Computed values

When the point defect V_{Sn} in orthorhombic magnesium tin nitride (atomic chemical potentials pinned by the products of host decomposition) is calculated with r2SCAN with HSE06 band edges, the formation energy E_f of the defect with charge +4 for a Fermi level at the top of the valence band is 2.73 eV, the formation energy E_f of the defect with charge +3 for a Fermi level at the top of the valence band is 2.71 eV, the formation energy E_f of the defect with charge +2 for a Fermi level at the top of the valence band is 3.13 eV, the formation energy E_f of the defect with charge 0 for a Fermi level at the top of the valence band is 6.04 eV, the formation energy E_f of the defect with charge -1 for a Fermi level at the top of the valence band is 8.67 eV and the formation energy E_f of the defect with charge -2 for a Fermi level at the top of the valence band is 11.38 eV.
When a substitutional vanadium impurity at the Ti site in RbTi2Br9 (rubidium titanium bromide) (space group P2/c) (atomic chemical potentials pinned by the products of host decomposition) is calculated with r2SCAN+rVV10 with HSE06 band edges, the formation energy E_f of the defect with charge +1 for a Fermi level at the top of the valence band is 0.59 eV, the formation energy E_f of the defect with charge 0 for a Fermi level at the top of the valence band is 1.20 eV and the formation energy E_f of the defect with charge -1 for a Fermi level at the top of the valence band is 2.95 eV.
We ran r2SCAN with HSE06 band edges on F on O's site in DyBi2O4I (space group P4/mmm) (in the growth that favours it most) and found that its formation energy E_f of the defect with charge +1 for a Fermi level at the top of the valence band is -1.26 eV and its formation energy E_f of the defect with charge 0 for a Fermi level at the top of the valence band is 0.90 eV.
When N on Si's site in BaSi2O2N2 (space group Pbcn) (in the growth that favours it most) is calculated with r2SCAN with HSE06 band edges, the formation energy E_f of the defect with charge +1 for a Fermi level at the top of the valence band is 7.07 eV, the formation energy E_f of the defect with charge 0 for a Fermi level at the top of the valence band is 10.02 eV, the formation energy E_f of the defect with charge -1 for a Fermi level at the top of the valence band is 11.95 eV, the formation energy E_f of the defect with charge -2 for a Fermi level at the top of the valence band is 15.29 eV and the formation energy E_f of the defect with charge -3 for a Fermi level at the top of the valence band is 19.70 eV.
We ran r2SCAN+rVV10 with HSE06 band edges on the point defect H_{i} in spinel Er2MgSe4 (under the most favorable growth conditions for the defect) and found that its formation energy E_f of the defect with charge +1 for a Fermi level at the top of the valence band is 0.47 eV and its formation energy E_f of the defect with charge -1 for a Fermi level at the top of the valence band is 3.21 eV.
We ran r2SCAN with HSE06 band edges on Ag vacancy in AgZnVO4 (space group I-4) (in equilibrium with the phases into which the crystal would decompose) (remark: further charges may be stable) and found that its formation energy E_f of the defect with charge 0 for a Fermi level at the top of the valence band is 1.14 eV and its formation energy E_f of the defect with charge -1 for a Fermi level at the top of the valence band is 2.38 eV.
When the point defect Cl_{S} in Y2OS2 (space group P2_1/c) (4e site at (0.18, 0.63, 0.58), most favorable growth conditions for the defect) is calculated with r2SCAN with HSE06 band edges, the formation energy E_f of the defect with charge +1 for a Fermi level at the top of the valence band is -2.30 eV and the formation energy E_f of the defect with charge 0 for a Fermi level at the top of the valence band is 1.18 eV.
When the point defect O_{S} in hafnium(IV) sulfide (space group Fd-3m) (under the most favorable growth conditions for the defect) is calculated with r2SCAN with HSE06 band edges, the formation energy E_f of the defect with charge +2 for a Fermi level at the top of the valence band is 1.42 eV and the formation energy E_f of the defect with charge 0 for a Fermi level at the top of the valence band is 0.60 eV.
We ran r2SCAN with HSE06 band edges on the point defect Sm_{Zn} in orthorhombic zinc germanium dinitride (atomic chemical potentials pinned by the products of host decomposition) (remark: further charges may be stable) and found that its formation energy E_f of the defect with charge +1 for a Fermi level at the top of the valence band is -0.17 eV and its formation energy E_f of the defect with charge 0 for a Fermi level at the top of the valence band is 3.05 eV.
We ran r2SCAN with HSE06 band edges on the point defect V_{Zr} in zirconium oxide sulfide (space group P2_13) (under the most favorable growth conditions for the defect) and found that its formation energy E_f of the defect with charge +2 for a Fermi level at the top of the valence band is 2.06 eV, its formation energy E_f of the defect with charge +1 for a Fermi level at the top of the valence band is 4.02 eV, its formation energy E_f of the defect with charge 0 for a Fermi level at the top of the valence band is 5.12 eV, its formation energy E_f of the defect with charge -2 for a Fermi level at the top of the valence band is 8.78 eV, its formation energy E_f of the defect with charge -3 for a Fermi level at the top of the valence band is 9.89 eV and its formation energy E_f of the defect with charge -4 for a Fermi level at the top of the valence band is 11.62 eV.
When the point defect Be_{B} in Ba2Ca(BO3)2 (space group C2/m) (under the most favorable growth conditions for the defect) is calculated with r2SCAN with HSE06 band edges (remark: further charges may be stable), the formation energy E_f of the defect with charge +1 for a Fermi level at the top of the valence band is 1.08 eV, the formation energy E_f of the defect with charge 0 for a Fermi level at the top of the valence band is 0.93 eV and the formation energy E_f of the defect with charge -1 for a Fermi level at the top of the valence band is 2.50 eV.
When the point defect Al_{Mg} in Mg2InSbN4 (space group Pmn2_1) (atomic chemical potentials pinned by the products of host decomposition) is calculated with r2SCAN with HSE06 band edges, the formation energy E_f of the defect with charge +1 for a Fermi level at the top of the valence band is -1.27 eV and the formation energy E_f of the defect with charge 0 for a Fermi level at the top of the valence band is 0.94 eV.
We ran r2SCAN+rVV10 with HSE06 band edges on F on O's site in ZrOTe (space group P4/nmm) (in the growth that favours it most) (remark: further charges may be stable) and found that its formation energy E_f of the defect with charge 0 for a Fermi level at the top of the valence band is 1.01 eV.
We ran r2SCAN with HSE06 band edges on the point defect K_{Ba} in Ba2Sn3O8 (barium tin oxide) (space group C2/m) (under the most favorable growth conditions for the defect) and found that its formation energy E_f of the defect with charge +1 for a Fermi level at the top of the valence band is 1.30 eV, its formation energy E_f of the defect with charge 0 for a Fermi level at the top of the valence band is 1.43 eV and its formation energy E_f of the defect with charge -1 for a Fermi level at the top of the valence band is 2.59 eV.
We ran r2SCAN with HSE06 band edges on the point defect V_{Ba} in Ba3ZnPtO6 (barium zinc platinum oxide) (space group R-3c) (under the most favorable growth conditions for the defect) (remark: further charges may be stable) and found that its formation energy E_f of the defect with charge -1 for a Fermi level at the top of the valence band is 3.37 eV and its formation energy E_f of the defect with charge -2 for a Fermi level at the top of the valence band is 4.25 eV.
When the point defect V_{Si} in orthorhombic zinc silicon nitride (under the most favorable growth conditions for the defect) is calculated with r2SCAN with HSE06 band edges (remark: further charges may be stable), the formation energy E_f of the defect with charge -4 for a Fermi level at the top of the valence band is 18.67 eV.
When S vacancy in Cu2HgGeSeS3 (space group Cm) (site 2a at 0.89 0 0.75, in the growth that favours it most) is calculated with r2SCAN with HSE06 band edges, the formation energy E_f of the defect with charge 0 for a Fermi level at the top of the valence band is 0.79 eV, the formation energy E_f of the defect with charge -1 for a Fermi level at the top of the valence band is 1.85 eV and the formation energy E_f of the defect with charge -2 for a Fermi level at the top of the valence band is 3.11 eV.
When the point defect Ge_{i} in Hf3GeO8 (space group P-43m) (under the most favorable growth conditions for the defect) is calculated with r2SCAN with HSE06 band edges, the formation energy E_f of the defect with charge +4 for a Fermi level at the top of the valence band is -5.84 eV, the formation energy E_f of the defect with charge +2 for a Fermi level at the top of the valence band is 0.56 eV, the formation energy E_f of the defect with charge +1 for a Fermi level at the top of the valence band is 4.82 eV, the formation energy E_f of the defect with charge 0 for a Fermi level at the top of the valence band is 7.84 eV and the formation energy E_f of the defect with charge -1 for a Fermi level at the top of the valence band is 11.83 eV.
We ran r2SCAN+rVV10 with HSE06 band edges on the point defect Te_{Al} in Al2TeSe2 (space group I4_1md) (under the most favorable growth conditions for the defect) (remark: further charges may be stable) and found that its formation energy E_f of the defect with charge -3 for a Fermi level at the top of the valence band is 7.25 eV.
When the point defect V_{N} in FeOCl-type titanium nitride iodide (atomic chemical potentials pinned by the products of host decomposition) is calculated with r2SCAN+rVV10 with HSE06 band edges (remark: further charges may be stable), the formation energy E_f of the defect with charge +3 for a Fermi level at the top of the valence band is 0.93 eV, the formation energy E_f of the defect with charge +1 for a Fermi level at the top of the valence band is 1.60 eV and the formation energy E_f of the defect with charge 0 for a Fermi level at the top of the valence band is 2.14 eV.
When the point defect P_{S} in barium disulfide (space group C2/c) (under the most favorable growth conditions for the defect) is calculated with r2SCAN+rVV10 with HSE06 band edges, the formation energy E_f of the defect with charge +1 for a Fermi level at the top of the valence band is 2.79 eV, the formation energy E_f of the defect with charge 0 for a Fermi level at the top of the valence band is 3.25 eV and the formation energy E_f of the defect with charge -1 for a Fermi level at the top of the valence band is 4.79 eV.
When N on S's site in PdGeS3 (space group C2/m) (site 4i at 0.13 0 0.97, in the growth that favours it most) is calculated with r2SCAN+rVV10 with HSE06 band edges, the formation energy E_f of the defect with charge 0 for a Fermi level at the top of the valence band is 3.22 eV and the formation energy E_f of the defect with charge -1 for a Fermi level at the top of the valence band is 4.16 eV.
When F on O's site in Hf3TiO8 (space group I-42m) (site 8i at 0.21 0.21 0.16, in the growth that favours it most) is calculated with r2SCAN with HSE06 band edges (remark: further charges may be stable), the formation energy E_f of the defect with charge +1 for a Fermi level at the top of the valence band is -3.52 eV.
We ran r2SCAN with HSE06 band edges on the point defect F_{Se} in Cu2CdSnSe2S2 (space group C2) (under the most favorable growth conditions for the defect) (remark: further charges may be stable) and found that its formation energy E_f of the defect with charge +1 for a Fermi level at the top of the valence band is 0.61 eV and its formation energy E_f of the defect with charge -1 for a Fermi level at the top of the valence band is 2.22 eV.
We ran r2SCAN with HSE06 band edges on Cl on O's site in NbO(AsO4) (space group P4/n) (site 2c at 0.25 0.25 0.73, in the growth that favours it most) (remark: further charges may be stable) and found that its formation energy E_f of the defect with charge 0 for a Fermi level at the top of the valence band is 2.73 eV.
When the point defect La_{Ca} in calcium selenogallate (space group I422) (under the most favorable growth conditions for the defect) is calculated with r2SCAN+rVV10 with HSE06 band edges (remark: further charges may be stable), the formation energy E_f of the defect with charge +1 for a Fermi level at the top of the valence band is -1.34 eV, the formation energy E_f of the defect with charge -1 for a Fermi level at the top of the valence band is 3.60 eV and the formation energy E_f of the defect with charge -2 for a Fermi level at the top of the valence band is 6.89 eV.
When F on O's site in SrMoO4 (space group P21/c) (site 4e at 0.34 0.6 0.01, in the growth that favours it most) is calculated with r2SCAN with HSE06 band edges (remark: further charges may be stable), the formation energy E_f of the defect with charge +1 for a Fermi level at the top of the valence band is -2.53 eV and the formation energy E_f of the defect with charge 0 for a Fermi level at the top of the valence band is 1.64 eV.
When the point defect V_{Ga} in GaPoBr (space group P2_1/c) (under the most favorable growth conditions for the defect) is calculated with r2SCAN+rVV10 with HSE06 band edges, the formation energy E_f of the defect with charge +3 for a Fermi level at the top of the valence band is 0.99 eV, the formation energy E_f of the defect with charge +2 for a Fermi level at the top of the valence band is 1.21 eV, the formation energy E_f of the defect with charge +1 for a Fermi level at the top of the valence band is 1.10 eV, the formation energy E_f of the defect with charge 0 for a Fermi level at the top of the valence band is 1.95 eV, the formation energy E_f of the defect with charge -1 for a Fermi level at the top of the valence band is 3.02 eV and the formation energy E_f of the defect with charge -2 for a Fermi level at the top of the valence band is 4.53 eV.
When Ca vacancy in antiperovskite Ca3SnO (space group Pm-3m) (in the growth that favours it most) is calculated with r2SCAN with HSE06 band edges, the formation energy E_f of the defect with charge 0 for a Fermi level at the top of the valence band is 0.82 eV, the formation energy E_f of the defect with charge -1 for a Fermi level at the top of the valence band is 0.83 eV and the formation energy E_f of the defect with charge -2 for a Fermi level at the top of the valence band is 0.84 eV.
We ran r2SCAN with HSE06 band edges on the point defect H_{i} in Ta2O3(TeO3)2 (space group P2_1/c) (under the most favorable growth conditions for the defect) (remark: further charges may be stable) and found that its formation energy E_f of the defect with charge +1 for a Fermi level at the top of the valence band is -2.29 eV and its formation energy E_f of the defect with charge -1 for a Fermi level at the top of the valence band is 4.89 eV.
We ran r2SCAN with HSE06 band edges on the point defect Cl_{O} in In(SeO3)(OH) (space group P-1) (2i site, fractional coordinates 0.35, 0.88, 0.31, growth regime where this defect forms most readily) and found that its formation energy E_f of the defect with charge +1 for a Fermi level at the top of the valence band is -0.93 eV, its formation energy E_f of the defect with charge 0 for a Fermi level at the top of the valence band is 2.22 eV and its formation energy E_f of the defect with charge -1 for a Fermi level at the top of the valence band is 5.43 eV.
We ran r2SCAN with HSE06 band edges on the point defect V_{Ge} in cubic spinel trigermanium tetranitride (defect on 16d at 0.5, 0.5, 0.5, atomic chemical potentials from the phases the material would decompose to) and found that its formation energy E_f of the defect with charge +4 for a Fermi level at the top of the valence band is 3.61 eV, its formation energy E_f of the defect with charge +3 for a Fermi level at the top of the valence band is 4.02 eV, its formation energy E_f of the defect with charge +2 for a Fermi level at the top of the valence band is 4.91 eV, its formation energy E_f of the defect with charge +1 for a Fermi level at the top of the valence band is 5.94 eV and its formation energy E_f of the defect with charge 0 for a Fermi level at the top of the valence band is 7.37 eV.